- Hf2 Sb1 (Fmmm): MACE-MPA-0 (machine-learned potential) unit cell volume (24 atoms) 530.6 Å³
- Be1 Ni4 Si3 Sr1 (Cmcm): r2SCAN volume of the unit cell (Z = 4) 497.5 Å³
- LiNbO3-type ZnGeO3 (R3c): PBEsol unit cell volume (hexagonal axes, Z = 6) 287.4 Å³, volume per atom 9.581 Å³
- ceria (CeO2) (Fm-3m): r2SCAN unit cell volume (12 atoms) 160.7 Å³
- Co5 Ir1 Mo2 (Amm2): MACE-MPA-0 (machine-learned potential) volume of the conventional unit cell 194.6 Å³, number of atoms in the cell 16, volume per atom 12.16 Å³
- Ni2CuZn4 (I4/mmm): LDA unit cell volume 176.2 Å³, number of formula units Z 2
- Y2Si2O7 (Fd-3m): PBEsol volume of the conventional unit cell 885.5 Å³, number of formula units Z 8
- Al1 In1 P2 (I-42d): GFN1-xTB (tight binding) unit cell volume 379.9 Å³, number of formula units Z 4
- Al3 As1 Sb2 (I-4m2): LDA (remark: doubtful) unit cell volume (12 atoms) 315.2 Å³, volume per atom 26.26 Å³
- O7 P2 V1 (Fdd2): r2SCAN+U conventional cell volume (80 atoms) 1027 Å³, volume per atom 12.84 Å³
- Al1 O4 V1 (P2/c): LDA cell volume (Z = 2) 106.4 Å³, volume per atom 8.863 Å³
- scheelite-type NaIO4: HSE06+D3 unit cell volume (24 atoms) 323.8 Å³